Be2SnSiAs4 [I-4, #82], antisite Si on the Be sublattice (SiBe), site 2a at 0 0 0, in the growth that favours it most | r2SCAN with HSE06 band edges (remark: further charges may be stable) | formation energy at the VBM for charge state +2 -0.11 eV | formation energy at the VBM for charge state +1 1.08 eV | formation energy at the VBM for charge state 0 2.37 eV
βI-Li2CoSiO4, at 600 K | r2SCAN+U | wavenumber below which modes carry 50% of the heat in a polycrystal with 100 nm grains 81 cm⁻¹ | wavenumber below which modes carry 90% of the heat in a polycrystal with 100 nm grains 168 cm⁻¹